Computed values

Ca2Ir3O8 (space group C2/m) / r2SCAN meta-GGA / formation energy per atom -1.63 eV per atom
BeSiAsP (space group I212121), Al on Be's site / HSE06 hybrid DFT / (+1/0) level relative to the valence band maximum 1.48 eV / (+1/0) level's depth below the conduction band minimum 0.05 eV
CuH2P2O7 (space group C2/c) / r2SCAN+rVV10 / energy above the ground-state hull 14 meV atom⁻¹ / E_coh 4.77 eV per atom / calculated density 3.19 g/cm3
Pd2Pt8Sb (space group C2/m), 121Sb Mössbauer spectrum / r2SCAN meta-GGA / Sb isomer shift relative to InSb 2.41 mm/s / nuclear quadrupole coupling constant of antimony -1.41 mm/s / electric field gradient (EFG) Vzz at antimony nuclei 3.21 ×10²¹ V/m² / ηQ(Sb) 0.82
Sb3SeSn4 (space group Cmmm) / r2SCAN+rVV10 / interband ε2 at 3 eV 10 / interband ε2 at 5 eV 2.5
Ba2In5P5 (space group Pnma), N on P's site, site 4c at 0.38 0.25 0.51, in the growth that favours it most / r2SCAN+rVV10 with HSE06 band edges / E_f(q = 0, EF = E_VBM) 1.83 eV
CdMgSe2 (space group P3m1), +1.2% shear, axes [11-20] and [1-100] / r2SCAN meta-GGA / ΔE vs. the undeformed cell 0.191 meV atom⁻¹ / shear stress 0.185 GPa
GeSiAsP (space group P3m1), at 600 K / r2SCAN+rVV10 / phononic part of the thermal conductivity 19 W m⁻¹ K⁻¹ / lattice thermal conductivity without isotope scattering 19 W m⁻¹ K⁻¹ / κph with boundary scattering for 100 nm grains 9.9 W m⁻¹ K⁻¹ / lattice heat diffusivity 11 mm²/s / volumetric heat capacity at constant volume 1.79 MJ/(m³ K) / Cv-weighted anharmonic phonon linewidth as % of frequency 0.95
Ca5GaIn4 (space group P4/mmm) / r2SCAN meta-GGA / number of electrons in occupied 4p states per Ga atom 2.7 / normalized first moment of the occupied Ga 4p projected density of states about EF -1.44 eV
Sc5Hf3N8 (space group R-3m) / AM05 / density of states within about 0.4 eV of the Fermi energy 0.201 states/eV per atom
GeSe2 (space group Fdd2) / r2SCAN+SOC / spin splitting ΔEVB 3 meV / conduction-band spin splitting 23 meV / conduction-band spin-splitting constant α 0.08 eV Å
Ag2KPS4 (space group I-42m) / r2SCAN+SOC / Seebeck coefficient α at 900 K without doping -413 uV/K
rubidium fluoride (100) [Fm-3m] on a barium titanate (100) [Amm2] substrate / r2SCAN+rVV10 with HSE06 band edges / valence band offset (RbF relative to BaTiO3) -2.55 eV / conduction band offset (RbF relative to BaTiO3) 1.68 eV
Ba2MnS3 (space group Cmcm) / r2SCAN+SOC / MAE per unit volume 0.035 MJ/m³ / magnetic anisotropy energy (MAE) 0.038 meV per magnetic atom
Ca2ScPt3Si4 (space group P-4m2) / r2SCAN meta-GGA / second-order elastic constant C11 163 GPa / second-order elastic constant C12 77.1 GPa / second-order elastic constant C13 103 GPa / second-order elastic constant C33 177 GPa / second-order elastic constant C44 45.8 GPa / second-order elastic constant C66 37.4 GPa
CaCr2O8Sr (space group I-4m2) / r2SCAN meta-GGA / highest linear electro-optical (Pockels) coefficient 1.03 pm/V / maximum n³r 5.98 pm/V / highest n³r normalized by the relative permittivity in the field direction 0.75 pm/V
O9P2V2Zn (space group Pnma) / r2SCAN+U / bulk modulus K 82 GPa
AlCsTe3 (space group P21/c) / r2SCAN meta-GGA / bulk modulus K 10 GPa
C3H5N5O (space group P21/c) / r2SCAN+rVV10 shifted to the HSE06 gap / refractive index at 589 nm at 49° to the c axis 1.47 / n (λ = 589 nm, E at 32° to a) 1.78 / refractive index nb at 589 nm 2.04
GeNi7Pt4 (space group Cm) / r2SCAN meta-GGA / shortest Ni–Ge distance 2.43 Å / minimum Ni–Ni interatomic distance 2.48 Å / shortest Ni–Pt distance 2.51 Å
AgCuS6 (space group C2/m) / r2SCAN+D3(BJ) / calculated VBM–CBM gap 0.00 eV
Zr3Zn2In (space group P4/mmm) / HSE06 hybrid DFT / volume per atom 19.6 Å^3/atom
CuNb (space group P63/mmc) / PET-MAD-S 1.6 (machine-learned potential) (remark: doubtful: it relaxed to a cell whose proportions differ from the given one's by over 8%) / volume per atom 16.4 Å^3/atom
AlPSi (space group P3m1) / r2SCAN+rVV10 / calculated density 2.33 g/cm3 / energy relative to competing phases 58 meV atom⁻¹ / E_coh 4.46 eV per atom